Calculated properties

formula & space group & theory & highest polar longitudinal frequency [cm-1] \\
\hline
Nb$_2$Rh$_2$GaSb & #122 & r2SCAN meta-GGA & 274 \\